When Fe1 O3 V1 (R3c) is calculated with r2SCAN, the net spin moment is 0.60 μ_B/atom. When Fe1 O3 V1 (phase not stated) is measured, the saturation moment per atom is 0.03 μB (4.2 K, at 11 kG, weak net moment, vibrating coil magnetometer).
We ran HSE06 on F1 Li1 (P$\bar{6}$m2) and found that its net spin moment is 0.00 μ_B/atom.
We ran r2SCAN on Ag1 Cd1 (R$\bar{3}$) and found that its net spin moment is 0.00 μ_B/atom.
We ran r2SCAN on Fe2 O4 V1 (Imma) and found that its net spin moment is 0.29 μ_B/atom. In the lab, Fe2 O4 V1 (spinel, Fd-3m) shows a saturation moment per atom of 0.109 μB (4 K).
We ran LDA on Ag1 Cs1 Pb3 (I$\bar{4}$m2) and found that its net spin moment is 0.00 μ_B/atom.
We ran r2SCAN+rVV10 on CsCd2Sb2 (I4/mmm) and found that its net spin moment is 0.00 μ_B/atom.
We ran r2SCAN+rVV10 on Be1 Cl1 N3 (C2/m) and found that its net spin moment is 0.00 μ_B/atom.
When As1 La1 Sr1 Te1 (R3m) is calculated with r2SCAN+rVV10, the net spin moment is 0.00 μ_B/atom.
We ran r2SCAN on F6 K2 Zr1 (C2/c) and found that its net spin moment is 0.00 μ_B/atom.
We ran r2SCAN on Gd1 P2 Pd2 (I4/mmm) and found that its net spin moment is 0.00 μ_B/atom.
We ran r2SCAN+rVV10 on Cr1 Ni1 O3 (R$\bar{3}$) and found that its net spin moment is 0.00 μ_B/atom.
When Ba8 Ge8 H3 (Cmm2) is calculated with r2SCAN+rVV10, the net spin moment is 0.00 μ_B/atom.
We ran r2SCAN on As1 Fe3 Sc2 (P6$_3$/mmc) (remark: the magnetic order is undecided) and found that its net spin moment is 0.00 μ_B/atom.
We ran r2SCAN on Ga3 Gd6 Pd1 (Cm) and found that its net spin moment is 4.82 μ_B/atom.
We ran r2SCAN+U on LiNi(SO4)F (P-1) and found that its net spin moment is 0.00 μ_B/atom.
When B1 Nd1 Ni4 (P6/mmm) is calculated with PBE (remark: 4f moments left out), the net spin moment is 0.00 μ_B/atom. Experimentally, B1 Nd1 Ni4 (phase not stated) has a saturation moment per atom of 0.283 μB.